Compound & Symmetry & System & Method & Remark & Result \\
\hline
PbSi3CGe3 & Amm2, #38 & +2.25% (010) biaxial strain, out-of-plane dimension fixed & LDA & - & theoretical energy gap 0.0 eV \\
TiCo5 & F-43m, #216 & - & optB86b-vdW & doubtful & V/N 12 Å3/atom \\
Zr4Ni2N(110) surface & Fd-3m, #227 & spin-unpolarized & r2SCAN & - & E_surf 2.1 J m⁻² \\
MnAs2O4 & P42/mbc & - & r2SCAN+U & - & frequency of the highest phonon mode 820 cm-1; DOS-weighted average phonon frequency ω_av 325 cm-1; Debye temp. (from avg. phonon frequency) 624 K; largest phonon band gap 86 cm-1; zero-point vibrational energy (ZPVE) 60.5 meV/atom; gravimetric heat capacity at constant volume (298 K) 0.514 J g⁻¹ K⁻¹ \\
GeSe (germanium(II) selenide) & R-3m, #166 & - & r2SCAN+rVV10 & - & DOS-weighted average phonon frequency ω_av 138 cm-1; Debye temp. (from avg. phonon frequency) 265 K; largest phonon band gap 13 cm-1; zero-point vibrational energy (ZPVE) 25.7 meV/atom; gravimetric heat capacity at constant volume (298 K) 0.315 J g⁻¹ K⁻¹ \\
Ac2NI2Cl & Ibam, #72 & - & r2SCAN+rVV10 & - & average phonon frequency of the Ac atoms 92 cm-1; average phonon frequency of the N atoms 411 cm-1; average phonon frequency of the I atoms 74 cm-1; average phonon frequency of the Cl atoms 185 cm-1 \\
PdSb2–BAs (001) interface & - & - & r2SCAN with HSE06 band edges & this method failed its lab check & n-type SBH 1.13 eV \\
Cs2Zn3Se4 & Ibam, #72 & - & r2SCAN+rVV10 shifted to the HSE06 gap & - & refractive index in the long-wavelength limit 2.25; clamped-ion dielectric permittivity ε(∞) 5.07; real part of the complex refractive index at 589 nm 2.36; birefringence Δn at long wavelengths 0.062; birefringence at 589 nm 0.075; Abbe's number 15 \\
La2Pd4GaGe3 & P4mm, #99 & - & r2SCAN & - & ΔH_f -0.9 eV/atom \\
TaRh2Te6 & C2/m, #12 & - & r2SCAN+rVV10 & - & Drude plasma energy ħΩ_p 2.98 eV; root-mean-square Fermi velocity 4.61 ×10⁵ m/s; λ × ρ_0 27.0 ×10⁻¹⁶ Ω m²; minimum plasma energy ħω_p 2.36 eV; maximum plasma frequency 3.82 eV; resistivity scaling figure of merit ρλ for the best axis 17.3 ×10⁻¹⁶ Ω m² \\
Mg3WN4 & Pmn21, #31 & N-on-W antisite defect (N_W), Δμ at the growth limit of lowest defect ΔH_f & r2SCAN with HSE06 band edges & - & defect formation energy at the valence band maximum (q = +3) 3.70 eV; defect formation energy at the valence band maximum (q = +2) 4.70 eV; defect formation energy at the valence band maximum (q = 0) 7.77 eV; defect formation energy at the valence band maximum (q = -1) 10.38 eV \\
Ir3Bi2S2 & C2/m, #12 & - & r2SCAN & - & imaginary part of the interband dielectric function at 3 eV 16; imaginary part of the interband dielectric function at 5 eV 8.5 \\
Pd2Bi & Cmcm, #63 & - & r2SCAN & - & DOS(E_F) 0.50 per eV per atom \\
PdMn7 & Fm-3m, #225 & - & MACE-MPA-0 (machine-learned potential) & - & speed of sound (longitudinal, polycrystalline) 4.876 km/s; speed of sound (shear waves, polycrystal) 2.909 km/s; Debye temperature derived from elastic moduli 414.5 K \\
BaSr3O4 & Cmmm & Li on Sr's site, site 4f at 0.25 0.25 0.5 & r2SCAN with HSE06 band edges & - & unpaired-electron count n_unp at a net charge of +1 0.00; unpaired-electron count n_unp at a net charge of 0 1; unpaired-electron count n_unp at a net charge of -1 0.00 \\
MgZr2Nb & P4/mmm & - & r2SCAN & - & bulk modulus B_0 78 GPa \\
LaCu2Sn2 & P4/nmm, #129 & - & r2SCAN & - & La 5d orbital occupancy per atom 2.2; centre of gravity of the occupied La 5d states with respect to the Fermi energy -2.27 eV; La 4f orbital occupancy per atom 0.2; centre of gravity of the occupied La 4f states with respect to the Fermi energy -1.58 eV; Cu 3d orbital occupancy per atom 9.7; centre of gravity of the occupied Cu 3d states with respect to the Fermi energy -3.29 eV \\
AgZn3GaS5 & P1 & - & r2SCAN & - & Ga–S nearest-neighbor distance 2.27 Å; Zn–S nearest-neighbor distance 2.29 Å; Ag–S nearest-neighbor distance 2.52 Å \\
Fe5Si & P-3m1 & - & r2SCAN+SOC & - & magnetocrystalline anisotropy coefficient 1.05 MJ/m³; magnetic anisotropy energy (MAE) 0.090 meV per magnetic atom; magnetocrystalline anisotropy field μ₀H_A 1.3 T; magnetic hardness parameter κ 0.55; theoretical (BH)_max 871 kJ/m³; spin magnetization 2.09 T \\
Ti8Rh3Pd & P4/mmm, #123 & - & r2SCAN & - & rigidity modulus 80.9 GPa; Young's modulus E 209 GPa; lateral contraction ratio ν 0.29; volumetric mass density 7.18 g/cc; bulk modulus (K) 167 GPa; universal elastic anisotropy index 0.28 \\
W (110)/rhombohedral perovskite-structured LaAlO3 (11−20) stack & - & - & r2SCAN+rVV10 & - & equilibrium interfacial distance d_0 2.16 Å \\
Ru3Sc on amorphous ZrO2 & - & - & r2SCAN with HSE06 band edges & a learned potential made the glass; doubtful & p-type SBH 4.033 eV \\
NiPS & P213, #198 & - & r2SCAN & - & frequency of the highest phonon mode 444 cm-1; DOS-weighted average phonon frequency ω_av 263 cm-1; Debye temp. (from avg. phonon frequency) 505 K; largest phonon band gap 61 cm-1; zero-point vibrational energy (ZPVE) 49.0 meV/atom; gravimetric heat capacity at constant volume (298 K) 0.533 J g⁻¹ K⁻¹ \\
Ba2Zn4InGa3 & P-4m2, #115 & - & r2SCAN & - & elastic tensor component C11 97.8 GPa; elastic tensor component C12 16.7 GPa; elastic tensor component C13 37.4 GPa; elastic tensor component C33 83.9 GPa; elastic tensor component C44 42.0 GPa; elastic tensor component C66 27.3 GPa \\
Ca3SiO & Pnma & (100) surface, ending in Ca over CaSiO, from the bulk band edges & HSE06 & The ionisation energy lies outside the usual range, so it may be wrong & surface electron affinity χ 1.2 eV \\
amorphous Al45Si36La19 oxide & - & - & a learned potential & - & specific mass 3.410 g/cc; atom density 72.873 atoms/nm³; cation coordination number (average) 4.697 \\
TiSn4S9Se & Cm & sheet, 1 layer & HSE06+D3(BJ) & - & surface electron affinity χ 5.5 eV \\
ScMg2Au4Al & R-3m, #166 & - & r2SCAN & metallic, and in good metals electrons carry most of the heat & ratio of bulk to shear moduli (K/G) 2.90; speed of sound (longitudinal) 3.82 km/s; transverse wave speed c_T 1.86 km/s; average sound velocity 2.09 km/s; θ_D 239 K; minimum lattice thermal conductivity 0.62 W/m-K \\
NaTl3Np2S6 & C2/m, #12 & - & HSE06 & - & theoretical smallest valence-to-conduction band separation at the same k-point 1.55 eV \\
BaAgBiSe3 & P21/m, #11 & - & r2SCAN+rVV10 & - & mean on-site force constant Φ_ii of Ag 49 N/m; mean on-site force constant Φ_ii of Ba 60 N/m; mean on-site force constant Φ_ii of Bi 81 N/m; mean on-site force constant Φ_ii of Se 73 N/m \\
SrAuAl6 & P4/mmm, #123 & - & r2SCAN & - & Drude plasma energy ħΩ_p 4.35 eV; root-mean-square Fermi velocity 8.14 ×10⁵ m/s; λ × ρ_0 22.8 ×10⁻¹⁶ Ω m²; minimum plasma energy ħω_p 3.87 eV; maximum plasma frequency 4.57 eV; resistivity scaling figure of merit ρλ for the best axis 21.5 ×10⁻¹⁶ Ω m² \\
NbMoCo6 & P-6m2, #187 & - & r2SCAN & - & saturation magnetization 0.37 T; spin polarization ratio at the Fermi level -47 % \\